crystal & space group & functional & result \\
\hline
La3AuGeSe7 & No. 173 & r²SCAN+rVV10 & 1D u_rms(La) at 0 K 0.037 angstrom; 1D u_rms(Au) at 0 K 0.038 angstrom; 1D u_rms(Ge) at 0 K 0.041 angstrom; 1D u_rms(Se) at 0 K 0.043 angstrom \\
TiSnO4 & No. 8 & r2SCAN meta-GGA & 1D u_rms(Ti) at 0 K 0.040 angstrom; 1D u_rms(Sn) at 0 K 0.030 angstrom; 1D u_rms(O) at 0 K 0.054 angstrom \\
HfGeO4 & I41/a & r2SCAN meta-GGA & 1D u_rms(Hf) at 0 K 0.026 angstrom; 1D u_rms(Ge) at 0 K 0.033 angstrom; 1D u_rms(O) at 0 K 0.051 angstrom \\
La2MgS4 & No. 62 & r²SCAN+rVV10 & 1D u_rms(La) at 0 K 0.040 angstrom; 1D u_rms(Mg) at 0 K 0.061 angstrom; 1D u_rms(S) at 0 K 0.056 angstrom \\
Cu4FeGe2S7 & No. 5 & r2SCAN meta-GGA & 1D u_rms(Cu) at 0 K 0.052 angstrom; 1D u_rms(Fe) at 0 K 0.047 angstrom; 1D u_rms(Ge) at 0 K 0.041 angstrom; 1D u_rms(S) at 0 K 0.050 angstrom \\
La3AlCrS7 & No. 4 & r2SCAN meta-GGA & 1D u_rms(La) at 0 K 0.038 angstrom; 1D u_rms(Al) at 0 K 0.051 angstrom; 1D u_rms(Cr) at 0 K 0.049 angstrom; 1D u_rms(S) at 0 K 0.053 angstrom \\
KNdTe2 & No. 166 & r²SCAN+rVV10 & 1D u_rms(K) at 0 K 0.064 angstrom; 1D u_rms(Nd) at 0 K 0.039 angstrom; 1D u_rms(Te) at 0 K 0.041 angstrom \\
TlSe-type KInS2 & - & r2SCAN meta-GGA & 1D u_rms(K) at 0 K 0.066 angstrom; 1D u_rms(In) at 0 K 0.042 angstrom; 1D u_rms(S) at 0 K 0.056 angstrom \\
Th3Bi4 & No. 220 & r²SCAN+rVV10 & 1D u_rms(Th) at 0 K 0.032 angstrom; 1D u_rms(Bi) at 0 K 0.032 angstrom \\
strontium orthosilicate & No. 70 & r2SCAN meta-GGA & 1D u_rms(Sr) at 0 K 0.041 angstrom; 1D u_rms(Si) at 0 K 0.043 angstrom; 1D u_rms(O) at 0 K 0.060 angstrom \\
Ba3Y(BO3)3 & No. 148 & r2SCAN meta-GGA & 1D u_rms(Ba) at 0 K 0.037 angstrom; 1D u_rms(Y) at 0 K 0.036 angstrom; 1D u_rms(B) at 0 K 0.054 angstrom; 1D u_rms(O) at 0 K 0.062 angstrom \\
CaFe2O4-type strontium scandate & - & r2SCAN meta-GGA & 1D u_rms(Sr) at 0 K 0.037 angstrom; 1D u_rms(Sc) at 0 K 0.040 angstrom; 1D u_rms(O) at 0 K 0.054 angstrom \\